Calculated properties

Formula & Space group & Functional & Log10 of the Kondo temperature in K & Share of the time for which Ce's 4f shell is empty, in the Kondo model [%] & Mean strength of the 4f shell's mixing over the 3 eV below the Fermi level [meV] \\
\hline
KCeNi2P2 & P-3m1 & DFT (PBEsol) & 3.8 & 41 & 192 \\